Simulation summary

HgCd2Se2Te (P3m1) was studied in Stillinger-Weber (force field), where its volume of the unit cell (Z = 1) equals 177.8 Å³ and its volume per atom equals 29.63 Å³.
PtRuW2 (I4/mmm) was studied in DFT-HSE06, where its volume of the unit cell (Z = 2) equals 118.2 Å³.
Within DFT-r2SCAN, YBaAs (I4/mmm) is found to have a volume of the unit cell (12 atoms) of 375.3 Å³.
WTiN (I41md) was studied in PET-OMat-S (machine-learned potential), where its volume of the unit cell equals 147.8 Å³ and its number of atoms in the cell equals 12.
Ba3CaS4 (P4/mmm) was studied in r²SCAN+rVV10, where its volume of the unit cell (8 atoms) equals 244.1 Å³ and its volume per atom equals 30.51 Å³.
Within PET-OMAD-S (machine-learned potential), PdHf (Pmma) (remark: doubtful: it relaxed to a cell whose proportions differ from the given one's by over 8%) is found to have a volume of the unit cell (4 atoms) of 70.09 Å³ and a volume per atom of 17.52 Å³.
Within PBE+U, BiVO8Se2 (P21/c) (remark: it relaxed far from the starting structure) is found to have a volume of the unit cell of 1453 Å³ and a number of atoms in the cell of 96.
Within DFT-r2SCAN, Sc3MgSi (P4/nmm) is found to have a volume of the unit cell (Z = 4) of 428.2 Å³ and a volume per atom of 21.41 Å³.
Within DFT-PBEsol, In2Fe3Si4 (Cmcm) is found to have a volume of the unit cell (Z = 4) of 491.1 Å³ and a volume per atom of 13.64 Å³.
Within PET-OMat-S (machine-learned potential), YHg (Pm-3m) is found to have a volume of the unit cell of 51.70 Å³ and a number of atoms in the cell of 2.
Within MS-PBEl, CoLi5SeO2 (P4/mmm) is found to have a volume of the unit cell of 120.4 Å³, a number of formula units Z of 1 and a volume per atom of 13.37 Å³.
Within DFT-r2SCAN, Cu3SrTe3 (R3m) is found to have a volume of the unit cell (hexagonal axes, Z = 3) of 532.4 Å³.
Pt2PdSrO6 (Cmmm) was studied in SevenNet-0 (machine-learned potential), where its volume of the unit cell (Z = 2) equals 257.4 Å³ and its volume per atom equals 12.87 Å³.
Within PET-OMat-S (machine-learned potential), cubic double perovskite InKCs2Cl6 is found to have a volume of the unit cell (Z = 4) of 1388 Å³ and a volume per atom of 34.69 Å³.
perovskite mercury titanate (R-3c) was studied in r²SCAN+rVV10, where its volume of the unit cell (hexagonal axes, 30 atoms) equals 339.6 Å³.
Sn6C5Si5 (P3m1) was studied in DFT-r2SCAN, where its volume of the unit cell equals 292.7 Å³ and its number of atoms in the cell equals 16.